crystal & space group & system & method & remark & result \\
\hline
MgCd2ZnSe4 & I-4 & Cd vacancy, site 2c at 0 0.5 0.25 & HSE06 & further charges may be stable & (+2/0) level relative to the valence band maximum 0.61 eV; (+2/0) level's depth below the conduction band minimum 1.62 eV; (0/−2) level relative to the valence band maximum 0.96 eV; (0/−2) level's depth below the conduction band minimum 1.27 eV \\
KLiAgSbSe2S2 & C2 & (100) surface & r2SCAN+rVV10 & - & surface IP 5.62 eV \\
C9H6FeO8 & P-1 & - & r2SCAN+rVV10 & - & C24 2.7 GPa; C25 1.8 GPa; C26 -0.5 GPa; C34 -1.8 GPa; C35 1.7 GPa; C36 2.8 GPa \\
hexagonal cobalt(10-10) on strontium hydride chloride (001) & - & - & r2SCAN+rVV10 & - & closest atomic contact across the interface 2.35 angstrom; interface dipole barrier 1.05 eV \\
Tl2SbBr5 & C2 & - & r2SCAN+rVV10 & - & n-type DOS effective mass 3.2 m₀; conduction-band effective DOS at 300 K 1.4e+20 cm^-3; energy offset of the second conduction band from the first 1.28 eV; mh* 0.98 m₀; mh* (DOS) 2.7 m₀; VB effective density of states at 300 K 1.1e+20 cm^-3 \\
SnMgTb (001) surface & I4/mmm & Tb-terminated, with Sn beneath & r2SCAN & - & electron work function 3.17 eV \\
NbNaO2F2 & P21/c & hole carriers & HSE06+SOC & The holes are so heavy that they may hop rather than move in bands, which the calculation assumes & thermoelectric power (TEP) at 900 K with doping of 1e+18 per cubic centimetre 847 μV K⁻¹; thermoelectric power (TEP) at 900 K with doping of 1e+19 per cubic centimetre 648 μV K⁻¹; thermoelectric power (TEP) at 900 K with doping of 1e+20 per cubic centimetre 450 μV K⁻¹; thermoelectric power (TEP) at 900 K with doping of 1e+21 per cubic centimetre 251 μV K⁻¹ \\
Bi2Sr2O5 & Pnma & - & r2SCAN & - & largest phonon frequency in the Brillouin zone 668 cm^-1; highest longitudinal-optic mode frequency at the Brillouin zone centre 668 cm^-1; mean phonon frequency 254 cm^-1; Debye temp. (from avg. phonon frequency) 488 K; largest frequency gap in the phonon band structure 123 cm^-1; zero-point energy 47.3 meV per atom \\
Pt2FeMg & P4/mmm & under biaxial strain of +0.5% in the (001) plane & LDA & - & DOS near EF (about ±0.2 eV) 0.538 states/eV per atom; average electron speed at the Fermi level 4.799 10⁵ m/s; near-EF spin polarization -46.16 %; largest local spin magnetic moment μ_spin 2.965 Bohr magnetons \\
Hf2ZrCo3Ni3Ga3 & Imm2 & - & PBEsol & - & DOS near EF (about ±0.4 eV) 0.812 states/eV per atom; near-EF spin polarization -2.58 %; largest local spin magnetic moment μ_spin 0.177 Bohr magnetons; energy relative to the composition-weighted average of HfCoNiGa and ZrCoNiGa in their F-43m forms 0.124 meV per atom \\
C7H14NNaO9P2 & P-1 & - & r2SCAN+rVV10 & - & bulk modulus B0 27 GPa \\
C8H6N6NiZn & C2/c & - & r2SCAN+rVV10 & - & C44 3.2 GPa; C55 19.9 GPa; C66 7.3 GPa; C15 -21.9 GPa; C25 -1.9 GPa; C35 -16.9 GPa \\